At the HSE06 hybrid DFT level, Na2ZnSn2S6 [Fdd2] shows a unit-cell volume of 2302 Å³ and a number of atoms in the cell of 88.

According to GFN1-xTB (tight binding), trigonal In2AsP [P3m1, no. 156] has a unit-cell volume (4 atoms) of 109.0 Å³.